Na₁₀Sn₁₂Yb in I-43m, Sn-119 Moessbauer spectrometry by r²SCAN -> Sn isomer shift δ (vs. CaSnO₃ or SnO₂) 2.26 mm/s, quadrupole splitting ΔEQ of Sn 0.79 mm/s, Vzz at the Sn nucleus -8.87 ×10²¹ V/m², EFG asymmetry parameter η at the Sn site 0.67
BiGd₃O₃ in C2/m by Boltzmann equation in r²SCAN -> r2SCAN BTE coherent share of κ_lat at 300 K 8.07 %, mean fractional phonon linewidth ⟨Γ/ω⟩ at T = 300 K from r²SCAN 3.2 %
SSeZr₂ in Imma by AM05 -> ΔHf -1.4 eV atom⁻¹
Ni2ZrSi in P63/mmc by r²SCAN -> Ni magnetic moment 0.11 Bohr magnetons
OsAl₂(110) (I4/mmm) grown on GaAs(111)A (F-43m), coincidence cell 2 by r²SCAN+rVV10 with HSE06 band edges -> valence band offset (film relative to the substrate) 0.269 eV, conduction band offset (film relative to the substrate) -0.00316 eV
Ni₉Ti₂Zr in R-3m, free holes by r²SCAN + spin-orbit coupling (remark: The undoped crystal's own electrons and holes change the coefficient by 10 μV/K or more up to 10²¹ per cm³ at 300 K, up to 10²¹ at 600 K and up to 10²¹ at 900 K, and the second set's often at heavier doping and lower temperature too. Those values, of which some even have their sign reversed, hang on the overlap, and on giving electrons and holes the same relaxation time. HSE06 gives these bands no gap) -> Seebeck coefficient S at T = 600 K and doping concentration 1e+18 cm⁻³ -5 uV/K, Seebeck coefficient S at T = 600 K and doping concentration 1e+19 cm⁻³ -5 uV/K, Seebeck coefficient S at T = 600 K and doping concentration 1e+20 cm⁻³ -4 uV/K, Seebeck coefficient S at T = 600 K and doping concentration 1e+21 cm⁻³ 15 uV/K
BaLu₂O₄ in Pnma, temp. 600 K by r²SCAN -> median mean free path of heat carriers 19 nm, median group velocity vg of the heat carriers 2.5 km/s, median lifetime of the phonons responsible for heat conduction 6.4 ps
Ni₂P₂O₇ (nickel(II) pyrophosphate) in C2/m by r²SCAN+U -> bulk-to-shear modulus ratio 2.20, longitudinal wave speed cL 7.61 km/s, transverse speed of sound 4.05 km/s, Debye velocity 4.52 km/s, Debye temperature TD 615 K, lower limit of lattice thermal conductivity 1.8 W m⁻¹ K⁻¹